Calculated properties

monoclinic Ge$_{2}$SiC (space group Cm) | r²SCAN | unit cell volume 257.0 Å³ | number of formula units Z 4